Computed values

NaYSe2 (R-3m) by r2SCAN+rVV10 → hole mass (in the ab plane) 0.62 m_e, hole mass (along c) 2.4 m_e
monoclinic GaLaSe2 (#6), at T = 300 K by r2SCAN+rVV10 → lattice thermal conductivity (a) 3.5 W/(m K), lattice thermal conductivity (b) 3.4 W/(m K), lattice thermal conductivity (c) 4.0 W/(m K)
tetragonal F6Li2V (#136), at T = 300 K by r2SCAN+U → median free path (heat carriers) 5.7 nm, median speed (heat carriers) 2.8 km/s, median lifetime (heat carriers) 2.1 ps
Ta2WCo (Fm-3m), on the lattice of Ta2WRu by HSE06 hybrid DFT → lowest optical phonon at the zone centre (negative if imaginary) 143.8 cm⁻¹
rhombohedral BaCuNiZn (#160) by r2SCAN meta-GGA → quadrupole coupling size (Ni) 16.1 MHz, highest NQR line (Ni) 8.06 MHz, field gradient Vzz (Cu) 6.67 ×10²¹ V/m², field gradient's asymmetry (Cu) 0.00, quadrupole coupling size (Cu) 35.5 MHz, highest NQR line (Cu) 17.7 MHz
C2H5ClN6PbS (P21/c) by r2SCAN+rVV10 → exfoliation energy 31.5 meV/Å², exfoliation energy 42 meV/atom, layer ionisation energy 4.89 eV, layer electron affinity 1.40 eV
cubic Co4Ge4La3 (#217) by r2SCAN meta-GGA → states at the Fermi level per eV per atom of its element (La 5d) 0.43, states at the Fermi level per eV per atom of its element (La 4f) 0.071, states at the Fermi level per eV per atom of its element (Co 3d) 0.54, states at the Fermi level per eV per atom of its element (Ge 4s) 0.015, states at the Fermi level per eV per atom of its element (Ge 4p) 0.20
monoclinic La4RhSn2 (#11) by r2SCAN meta-GGA → resistivity times mean free path along worst axis 107 ×10⁻¹⁶ Ω m², spin polarisation of current 17 %
La6AsP2S3 (C2/m) by r2SCAN+rVV10 → states at the Fermi level per eV per atom of its element (La 5d) 0.53, states at the Fermi level per eV per atom of its element (La 4f) 0.093, states at the Fermi level per eV per atom of its element (As 4s) 0.001, states at the Fermi level per eV per atom of its element (As 4p) 0.078, states at the Fermi level per eV per atom of its element (P 3p) 0.063, states at the Fermi level per eV per atom of its element (S 3p) 0.052
amorphous Al86Hf7Si7 oxide by r2SCAN+rVV10 (remark: a learned potential made the glass) → harmonic heat capacity (500 K) 0.855 J/(g K), harmonic heat capacity (600 K) 0.900 J/(g K)
hexagonal N6Ta2VZr3 (#187) by PET-OMat-S (machine-learned potential) → elastic constant C44 68.47 GPa, Poisson's ratio (Hill average) 0.315, longitudinal speed of sound in a polycrystal 6.644 km/s, transverse speed of sound in a polycrystal 3.450 km/s, elastic Debye temperature 515.9 K
cubic Mo3NZn2 (#213) by r2SCAN meta-GGA → nearest neighbours (Mo–N) 2.12 Å, nearest neighbours (Zn–Zn) 2.51 Å